Ba4Nb14O23 (Cmmm), Fe_i
functional: r2SCAN
interstitial iron binding energy: -3.28 eV
effective volume of one added iron atom: 10.2 Å3
net cell magnetic moment change ΔM for one added Fe atom: 3.55 μ_B